Calculated properties

K3U2TiS6 (space group C2/m) was studied in r²SCAN, where its magnetic moment per atom equals 0.58 μB/atom. CrCoB3 (space group Cmcm) was studied in r²SCAN, where its magnetic moment per atom equals 0.00 μB/atom. Ho3MnNi4Sb4 (space group P-43m) was studied in r²SCAN (remark: 4f moments left out), where its magnetic moment per atom equals 0.35 μB/atom. Within rev-vdW-DF2, VPt5 (space group Cmmm) (using the TiPt5 cell parameters) is found to have a magnetic moment per atom of 0.11 μB/atom. Within r²SCAN, D03 FeCo3 is found to have a magnetic moment per atom of 2.14 μB/atom. Within r²SCAN, Tl2Pt3SnS6 (space group P-3m1) is found to have a magnetic moment per atom of 0.00 μB/atom. LiMn3S4F2 (space group P-3m1) (uniaxial strain ∥ [11-20]: -1%) was studied in HSE06, where its magnetic moment per atom equals 1.20 μB/atom. Within r²SCAN+rVV10, K2PaPo3 (space group C2/m) is found to have a magnetic moment per atom of 0.00 μB/atom. Within r²SCAN+rVV10, Rb2CeUS4 (space group P2/m) is found to have a magnetic moment per atom of 0.50 μB/atom. Within r²SCAN, Na2CaIrO4 (space group P2/m) is found to have a magnetic moment per atom of 0.00 μB/atom. VNi5Ir6 (space group Immm) was studied in r²SCAN, where its magnetic moment per atom equals 0.13 μB/atom. Within r²SCAN, CdSn12Te10S3 (space group R3) is found to have a magnetic moment per atom of 0.00 μB/atom. Within r²SCAN+U, Cd2FeNpO6 (space group P-1) is found to have a magnetic moment per atom of 0.50 μB/atom. stannite CuZn2InS4 (space group I-42m) was studied in r²SCAN+rVV10, where its magnetic moment per atom equals 0.00 μB/atom. TiMnSb (space group Pnma) was studied in r²SCAN, where its magnetic moment per atom equals 0.67 μB/atom. GaGe2Si15Te2 (space group C2/m) was studied in r²SCAN+D4, where its magnetic moment per atom equals 0.00 μB/atom. Within r²SCAN, La8CoRuPd2 (space group P2/m) is found to have a magnetic moment per atom of 0.00 μB/atom. Ba4SI3 (space group P2/c) was studied in r²SCAN+rVV10, where its magnetic moment per atom equals 0.00 μB/atom. Within r²SCAN, Zr2AuGa (space group P4/mmm) is found to have a magnetic moment per atom of 0.11 μB/atom. CrPt3Te8 (space group C2/m) was studied in rev-vdW-DF2, where its magnetic moment per atom equals 0.23 μB/atom. MgFeSi4O10 (space group P4/ncc) was studied in r²SCAN+U, where its magnetic moment per atom equals 0.25 μB/atom. FePdPt14 (space group Amm2) was studied in r²SCAN, where its magnetic moment per atom equals 0.51 μB/atom. Within HSE06, Cu3Co4Ru (space group Cm) is found to have a magnetic moment per atom of 1.11 μB/atom. hR6-CaSi2 was studied in r²SCAN+rVV10, where its magnetic moment per atom equals 0.00 μB/atom. Within PBEsol, a (1 1 0) slab of Fe2Pt3Ni (space group P4/mmm) (t_film = 5.7 Å) is found to have a magnetic moment per atom of 1.35 μB/atom. Rb7CuPu8Cl48 (space group P3) was studied in r²SCAN+U (remark: the magnetic order is undecided), where its magnetic moment per atom equals 0.00 μB/atom. NaSr2CrF8 (space group P2_1/c) was studied in r²SCAN+U, where its magnetic moment per atom equals 0.25 μB/atom. Within PBEsol, LuHfInN (space group P6_3mc) is found to have a magnetic moment per atom of 0.00 μB/atom. Within r²SCAN+U, SrLa4Cr5O15 (space group C2/m) is found to have a magnetic moment per atom of 0.00 μB/atom. Within r²SCAN, Ga2ZrO3 (space group P2_1/m) is found to have a magnetic moment per atom of 0.00 μB/atom. Ta2MnB2 (space group P4/mbm) was studied in r²SCAN, where its magnetic moment per atom equals 0.00 μB/atom. Within r²SCAN+rVV10, SrTe (space group Cmcm) is found to have a magnetic moment per atom of 0.00 μB/atom.